First-principles data

With HSE06 + SOC, we obtain for electrons in Na2LiAlF6 (space group P21/c) a (PF/τ)_max (300 K) of 3.2 ×10¹⁰ W/(m K² s), a (PF/τ)_max (600 K) of 9.0 ×10¹⁰ W/(m K² s) and a (PF/τ)_max (900 K) of 16 ×10¹⁰ W/(m K² s).
Calculations on electrons in zinc gallium telluride (space group P-42m, #111) with HSE06 + SOC yield a (PF/τ)_max (300 K) of 6.5 ×10¹⁰ W/(m K² s), a (PF/τ)_max (600 K) of 20 ×10¹⁰ W/(m K² s) and a (PF/τ)_max (900 K) of 38 ×10¹⁰ W/(m K² s).
With HSE06 + SOC, we obtain for electrons in Ag3PTe4 (space group Pmn2_1, #31) a peak thermoelectric power factor per relaxation time at 300 K for a thermopower magnitude of 100 μV/K or more of 6.9 ×10¹⁰ W/(m K² s).
Calculations on holes in barium metatantalate (space group Pmma, #51) with r²SCAN + SOC yield a (PF/τ)_max (300 K) of 18 ×10¹⁰ W/(m K² s), a (PF/τ)_max (600 K) of 30 ×10¹⁰ W/(m K² s) and a (PF/τ)_max (900 K) of 40 ×10¹⁰ W/(m K² s).
Calculations on electrons in Ba3Ca2Si2N6 (space group C2/c) with HSE06 + SOC yield a (PF/τ)_max (300 K) of 3.0 ×10¹⁰ W/(m K² s) and a (PF/τ)_max (600 K) of 7.4 ×10¹⁰ W/(m K² s).
With r²SCAN + SOC, we obtain for holes in V2MoO8 (space group C2/m) (remark: The undoped crystal's own electrons and holes change the coefficient by 10 μV/K or more up to 10²⁰ per cm³ at 300 K, up to 10²¹ at 600 K and up to 10²¹ at 900 K, and the second set's often at heavier doping and lower temperature too. Those values, of which some even have their sign reversed, hang on the gap, and on giving electrons and holes the same relaxation time. r2SCAN usually makes a gap too narrow) a (PF/τ)_max (300 K) of 17 ×10¹⁰ W/(m K² s), a (PF/τ)_max (600 K) of 35 ×10¹⁰ W/(m K² s) and a (PF/τ)_max (900 K) of 34 ×10¹⁰ W/(m K² s).
With r²SCAN + SOC, we obtain for holes in K2Na(NH2)3 (space group P42/m) (remark: The holes are so heavy that they may hop rather than move in bands, which the calculation assumes) a (PF/τ)_max (300 K) of 3.1 ×10¹⁰ W/(m K² s), a (PF/τ)_max (600 K) of 4.0 ×10¹⁰ W/(m K² s) and a (PF/τ)_max (900 K) of 4.2 ×10¹⁰ W/(m K² s).
With r²SCAN + SOC, we obtain for holes in Si7C (space group P-43m, #215) (remark: The undoped crystal's own electrons and holes change the coefficient by 10 μV/K or more up to 10²⁰ per cm³ at 300 K, up to 10²⁰ at 600 K and up to 10²⁰ at 900 K, and the second set's often at heavier doping and lower temperature too. Those values hang on the overlap, and on giving electrons and holes the same relaxation time. r2SCAN can close a real gap. HSE06 gives these bands a gap of 0.20 eV) a (PF/τ)_max (300 K) of 11 ×10¹⁰ W/(m K² s), a (PF/τ)_max (600 K) of 39 ×10¹⁰ W/(m K² s) and a (PF/τ)_max (900 K) of 81 ×10¹⁰ W/(m K² s).
Calculations on electrons in Bi2CaBa2 (space group Cmc2_1, #36) with r²SCAN + SOC (remark: The undoped crystal's own electrons and holes change the coefficient by 10 μV/K or more up to 10¹⁸ per cm³ at 900 K, and the second set's often at heavier doping and lower temperature too. Those values hang on the gap, and on giving electrons and holes the same relaxation time. r2SCAN usually makes a gap too narrow) yield a peak thermoelectric power factor per relaxation time at 300 K for a thermopower magnitude of 100 μV/K or more of 3.0 ×10¹⁰ W/(m K² s) and a peak thermoelectric power factor per relaxation time at 600 K for a thermopower magnitude of 100 μV/K or more of 9.4 ×10¹⁰ W/(m K² s).
Calculations on holes in SnSr2S4 (space group Ama2, #40) with HSE06 + SOC yield a (PF/τ)_max (300 K) of 12 ×10¹⁰ W/(m K² s), a (PF/τ)_max (600 K) of 19 ×10¹⁰ W/(m K² s) and a (PF/τ)_max (900 K) of 23 ×10¹⁰ W/(m K² s).
Calculations on electrons in Ca5P8 (space group C2/m) with r²SCAN + SOC yield a (PF/τ)_max (300 K) of 14 ×10¹⁰ W/(m K² s), a (PF/τ)_max (600 K) of 30 ×10¹⁰ W/(m K² s) and a (PF/τ)_max (900 K) of 43 ×10¹⁰ W/(m K² s).
Calculations on electrons in AgHg2InS4 (space group I-42m) with r²SCAN + SOC (remark: The undoped crystal's own electrons and holes change the coefficient by 10 μV/K or more up to 10¹⁸ per cm³ at 600 K and up to 10¹⁹ at 900 K, and the second set's often at heavier doping and lower temperature too. Those values hang on the gap, and on giving electrons and holes the same relaxation time. r2SCAN usually makes a gap too narrow. HSE06 gives these bands a gap of 0.90 eV) yield a peak thermoelectric power factor per relaxation time at 900 K for a thermopower magnitude of 100 μV/K or more of 4.9 ×10¹⁰ W/(m K² s).
With r²SCAN + SOC, we obtain for electrons in YBi3V4O16 (space group C222) a (PF/τ)_max (300 K) of 14 ×10¹⁰ W/(m K² s), a (PF/τ)_max (600 K) of 22 ×10¹⁰ W/(m K² s) and a (PF/τ)_max (900 K) of 27 ×10¹⁰ W/(m K² s).
Calculations on holes in beta′-Mg9Si5 with HSE06 + SOC yield a (PF/τ)_max (300 K) of 16 ×10¹⁰ W/(m K² s) and a (PF/τ)_max (600 K) of 45 ×10¹⁰ W/(m K² s).
Calculations on electrons in Cd2Si2As3P (space group C2, #5) with HSE06 + SOC yield a peak thermoelectric power factor per relaxation time at 300 K for a thermopower magnitude of 100 μV/K or more of 3.5 ×10¹⁰ W/(m K² s) and a peak thermoelectric power factor per relaxation time at 600 K for a thermopower magnitude of 100 μV/K or more of 48 ×10¹⁰ W/(m K² s).
Calculations on electrons in Ba2DyNbO6 (space group Fm-3m) with HSE06 yield a (PF/τ)_max (300 K) of 38 ×10¹⁰ W/(m K² s), a (PF/τ)_max (600 K) of 75 ×10¹⁰ W/(m K² s) and a (PF/τ)_max (900 K) of 110 ×10¹⁰ W/(m K² s).
Calculations on electrons in triclinic CaGe2O5 with HSE06 + SOC yield a (PF/τ)_max (300 K) of 2.5 ×10¹⁰ W/(m K² s), a (PF/τ)_max (600 K) of 6.8 ×10¹⁰ W/(m K² s) and a (PF/τ)_max (900 K) of 12 ×10¹⁰ W/(m K² s).
With HSE06 + SOC, we obtain for electrons in lithium triniobate (space group P2_1/c, #14) a (PF/τ)_max (300 K) of 6.4 ×10¹⁰ W/(m K² s).
Calculations on holes in Al2Mg2Te2S3 (space group P-3m1, #164) with r²SCAN + SOC yield a (PF/τ)_max (300 K) of 3.7 ×10¹⁰ W/(m K² s), a (PF/τ)_max (600 K) of 8.7 ×10¹⁰ W/(m K² s) and a (PF/τ)_max (900 K) of 13 ×10¹⁰ W/(m K² s).
With HSE06 + SOC, we obtain for holes in beta-Al2Ca3N4 a (PF/τ)_max (300 K) of 9.0 ×10¹⁰ W/(m K² s), a (PF/τ)_max (600 K) of 20 ×10¹⁰ W/(m K² s) and a (PF/τ)_max (900 K) of 30 ×10¹⁰ W/(m K² s).
With HSE06 + SOC, we obtain for holes in Sr2ZnP2 (space group Cmc21) a peak thermoelectric power factor per relaxation time at 300 K for a thermopower magnitude of 100 μV/K or more of 3.8 ×10¹⁰ W/(m K² s).
With HSE06 + SOC, we obtain for holes in HfAgF5 (space group Immm, #71) a (PF/τ)_max (300 K) of 25 ×10¹⁰ W/(m K² s), a (PF/τ)_max (600 K) of 30 ×10¹⁰ W/(m K² s) and a (PF/τ)_max (900 K) of 27 ×10¹⁰ W/(m K² s).
With r²SCAN + SOC, we obtain for holes in TaCu3Te2Se2 (space group Cmm2, #35) a peak thermoelectric power factor per relaxation time at 300 K for a thermopower magnitude of 100 μV/K or more of 2.6 ×10¹⁰ W/(m K² s).
Calculations on holes in double perovskite HoNaCs2Cl6 with r²SCAN + SOC yield a (PF/τ)_max (300 K) of 25 ×10¹⁰ W/(m K² s), a (PF/τ)_max (600 K) of 37 ×10¹⁰ W/(m K² s) and a (PF/τ)_max (900 K) of 42 ×10¹⁰ W/(m K² s).